- Cs2NaUOF5 (space group I4mm, No. 107): r2SCAN+U E above hull 43 meV atom⁻¹, volumetric mass density 5.48 g/cc
- TiAl(101) on N-ended Ta2N(−12−11) (ε-Fe2N structure): r2SCAN+rVV10 (remark: this method failed its lab check) work of separation (WoS) 3.57 J m-2, work of adhesion W_ad (at most 2γ_metal) 3.57 J m-2, Young's contact angle 42 °
- Ag3TaO4 (space group C2/c, No. 15): DFT-r2SCAN m_h* (8° from c*) 1.0 mₑ, hole eff. mass (8° from a) 1.9 mₑ, effective hole mass parallel to b 8.9 mₑ
- ZrWSe2Te2 (space group P-3m1, No. 164): rev-vdW-DF2 density of states N(E) averaged over approximately E_F ± 0.2 eV 0.531 states/eV per atom
- Mg2Co5GaB2 (space group P4/mbm, No. 127): DFT-r2SCAN calculated energy band gap 0.00 eV
- A15 V3Sb: DFT-r2SCAN reflectance at a wavelength of 450 nm 61 %, reflectance at a wavelength of 550 nm 61 %, reflectance at a wavelength of 633 nm 64 %, reflectance at a wavelength of 650 nm 64 %
- MgHf2Rh4Zn (space group R-3m): DFT-r2SCAN maximum ρλ over the transport axes 35.1 ×10⁻¹⁶ Ω m²
- BaTiN2 (space group P4/nmm): DFT-HSE06 calculated energy band gap 1.72 eV
- Ti3V2P3 (space group P6_3/mcm, No. 193): DFT-r2SCAN first-neighbor distance r(Ti–P) 2.44 Å, nearest-neighbour V–V distance 2.46 Å
- SrZnF4 (space group I4_1/a, No. 88): DFT-r2SCAN Δa/a (%) per 1% ΔV/V 0.29, percent c-axis strain at 1% volumetric strain 0.41
- Nb5Se8 (space group P6_3/mmc, No. 194): DFT-r2SCAN Nb 4d partial density of states at the Fermi level per eV per Nb atom 0.68, Se 4p partial density of states at the Fermi level per eV per Se atom 0.10
- RaGa2Te4 (space group I422, No. 97): r2SCAN+rVV10 shifted to the HSE06 gap calculated onset–gap separation (E_onset − E_gap) 1.09 eV, direct absorption onset at α = 10 μm⁻¹ 2.60 eV, 589 nm absorption coefficient due to k-conserving transitions 0.26 per μm, photovoltaic efficiency limit of a 0.5 μm film from direct optical transitions 8.9 %
- Nd3Cu4Ge4 (space group Immm, No. 71): DFT-r2SCAN Nd 5d partial density of states at the Fermi level per eV per Nd atom 0.33, Cu 3d partial density of states at the Fermi level per eV per Cu atom 0.090, Ge 4s partial density of states at the Fermi level per eV per Ge atom 0.011, Ge 4p partial density of states at the Fermi level per eV per Ge atom 0.20
- Sr2Ni3Si2 (space group Pmma, No. 51): DFT-r2SCAN spectral width of the indefinite-permittivity range 0.00 eV, average interband ε₂ between 800 and 2500 nm 30
- C6H12O6Re2S2 (space group P-1, No. 2), at 8 GPa: DFT (LDA) (remark: doubtful) hole effective mass (harmonic mean over directions) 1.569 mₑ
- amorphous Si–Y–Zr–O (19.9 at.% Si, 9.4 at.% Y, 5.6 at.% Zr and 65.1 at.% O): r2SCAN+rVV10 (remark: a learned potential made the glass) harmonic heat capacity at 500 K 0.702 J/g·K, harmonic heat capacity at 600 K 0.738 J/g·K